Simulation summary

When Tm₂Cu₂In (space group P4/mbm, #127) is calculated with r²SCAN, the plasma energy is 4.1 eV, the root mean square Fermi speed is 0.40 ×10⁶ m/s, the coupling weighted logarithmic mean phonon energy is 10 meV, the coupling weighted root mean square phonon energy is 12 meV, the lambda times mean square phonon energy is 84 meV² and the phonon energy below which half of lambda lies is 10 meV.
We ran PBEsol on GdScGe (space group I4/mmm, #139) and found that its plasma energy (carriers by spin, majority) is 1.9 eV, its plasma energy (carriers by spin, minority) is 1.3 eV, its electron phonon coupling lambda (carriers by spin, minority) is 0.20 and its transport electron phonon coupling (carriers by spin, minority) is 0.24.
We ran PBEsol with spin–orbit coupling on Li₂AgSn₂ (space group I4₁/amd, #141) and found that its plasma energy (a) is 4.6 eV and its plasma energy (c) is 3.8 eV.
When D024 TiPd₃ is calculated with r²SCAN, the plasma energy is 2.3 eV, the root mean square Fermi speed is 0.29 ×10⁶ m/s, the states of both spins at Fermi level is 0.37 per eV per atom, the electron phonon coupling lambda is 0.22, the transport electron phonon coupling is 0.22 and the phonon energy below which half of the transport coupling lies is 19 meV.
We ran r²SCAN on ScPdZn (space group Cmcm, #63) and found that its plasma energy is 4.9 eV, its root mean square Fermi speed is 0.55 ×10⁶ m/s, its coupling weighted logarithmic mean phonon energy is 15 meV, its coupling weighted root mean square phonon energy is 18 meV, its lambda times mean square phonon energy is 110 meV² and its phonon energy below which half of lambda lies is 15 meV.
We ran r²SCAN on TiW (space group Amm2) and found that its plasma energy (a) is 4.1 eV, its plasma energy (b) is 5.1 eV and its plasma energy (c) is 4.3 eV.
We ran r²SCAN on Ta₄Nb₄Ru (space group I4/mmm, #139) and found that its plasma energy is 5.6 eV, its root mean square Fermi speed is 0.46 ×10⁶ m/s, its states of both spins at Fermi level is 1.00 per eV per atom, its electron phonon coupling lambda is 0.79, its transport electron phonon coupling is 0.71 and its phonon energy below which half of the transport coupling lies is 18 meV.
We ran r²SCAN on B2 ScAl and found that its plasma energy is 3.7 eV, its root mean square Fermi speed is 0.52 ×10⁶ m/s, its states of both spins at Fermi level is 0.36 per eV per atom, its electron phonon coupling lambda is 0.18, its transport electron phonon coupling is 0.19 and its phonon energy below which half of the transport coupling lies is 22 meV.